Calculated properties

| crystal | symmetry | system | functional | remark | solution energy relative to the elemental solute [eV] |
|---|---|---|---|---|---|
| WC-type tungsten mononitride | - | isolated Ru impurity | r²SCAN | it replaces W; with a chemical potential of 0.0 eV for the replaced atom | 0.23 |
| ZrSnTe | P4/nmm | isolated Pt impurity | r²SCAN | it replaces Sn; with a chemical potential of -0.2 eV for the replaced atom | -1.04 |